- amorphous Fe71B19P10: r2SCAN (remark: a learned potential made the glass) mass density (ρ) 7.03 g/cc
- anatase-type TaON: r2SCAN calculated density 8.93 g/cc, energy relative to competing phases 74 meV atom⁻¹, crystal binding energy relative to isolated atoms 7.30 eV per atom
- La2SnO2 (I4/mmm): r2SCAN calculated density 5.95 g/cc, energy relative to competing phases -10 meV atom⁻¹, crystal binding energy relative to isolated atoms 6.10 eV per atom, DOS at the Fermi level 0.31 per eV per atom
- Fe$_{74}$Sn$_{26}$ metallic glass: r2SCAN (remark: a learned potential made the glass; some cells are partly ordered) mass density (ρ) 7.87 g/cc
- La3IrGe3 (C2/m): r2SCAN calculated density 7.92 g/cc
- Zn$_{2}$GaPN$_{4}$ (I-4, no. 82): r2SCAN calculated density 5.63 g/cc, energy relative to competing phases 12 meV atom⁻¹, crystal binding energy relative to isolated atoms 4.14 eV per atom
- LiMgGa$_{2}$AlTe$_{4}$ (P2$_{1}$/c, no. 14): r2SCAN+rVV10 calculated density 4.38 g/cc, crystal binding energy relative to isolated atoms 3.25 eV per atom
- BaB$_{6}$C$_{15}$N$_{3}$ (R32, no. 155): r2SCAN calculated density 2.03 g/cc, energy relative to competing phases 73 meV atom⁻¹, crystal binding energy relative to isolated atoms 7.07 eV per atom, DOS at the Fermi level 0.12 per eV per atom